Ca3BN3 (space group P4/mmm), Be on B's site by hybrid DFT (HSE06) => charge-state transition level (0/1−) referenced to the VBM 0.05 eV, charge-state transition level (0/1−) under the CBM 1.28 eV
alpha-aluminium oxide (space group R-3c), silicon-zirconium pair (Si<sub>Al</sub>–Zr<sub>Al</sub>) by PBE0 => charge-state transition level (2+/0) referenced to the VBM 5.79 eV, charge-state transition level (0/2−) referenced to the VBM 7.76 eV
Cu<sub>2</sub>CdSnTeSe<sub>3</sub> (space group Cm), copper vacancy by hybrid DFT (HSE06) => charge-state transition level (0/1−) referenced to the VBM 0.04 eV, charge-state transition level (0/1−) under the CBM 0.56 eV
orthorhombic magnesium metasilicate perovskite, silicon-on-magnesium antisite defect by DD-RSH-CAM (remark: further charges may be stable) => charge-state transition level (2+/1+) referenced to the VBM 5.99 eV, charge-state transition level (2+/1+) under the CBM 3.89 eV, charge-state transition level (1+/0) referenced to the VBM 6.64 eV, charge-state transition level (1+/0) under the CBM 3.23 eV, charge-state transition level (0/2−) referenced to the VBM 8.19 eV, charge-state transition level (0/2−) under the CBM 1.69 eV